DFT results

Formula, Space group, Theory, Result
YTiAs₂, "R-3m, No. 166", r2SCAN, interband imaginary permittivity ε″ at 3 eV 14; interband imaginary permittivity ε″ at 5 eV 9.6
Y₃RhAg, "C2/m, No. 12", r2SCAN, interband imaginary permittivity ε″ at 0.5 eV 68; interband imaginary permittivity ε″ at 0.75 eV 47; interband imaginary permittivity ε″ at 1 eV 35; interband imaginary permittivity ε″ at 1.25 eV 29; interband imaginary permittivity ε″ at 1.5 eV 24; interband imaginary permittivity ε″ at 2 eV 13
Ta₂Co₂Pd, "P4/mbm, No. 127", r2SCAN, interband imaginary permittivity ε″ at 3 eV 22; interband imaginary permittivity ε″ at 5 eV 14
Ba₅Cu₂In, "I4/mcm, No. 140", r2SCAN, interband imaginary permittivity ε″ at 3 eV 5.0; interband imaginary permittivity ε″ at 5 eV 3.1